Calculated properties

[r2SCAN meta-GGA] rhombohedral titanium aluminum carbide Ti2AlC (space group R-3m): magnitude of CQ(Al) = 17.2 MHz, highest Al NQR frequency = 5.16 MHz, principal EFG component Vzz at the C site = 0.18 ×10²¹ V/m², η of the EFG at C = 0.00
[r²SCAN+rVV10 with HSE06 band edges] F-43m AlAs(110)/I-42d CuInSe2(110) stack (remark: this method missed its lab check): conduction-band offset (film minus the substrate) = 0.95 eV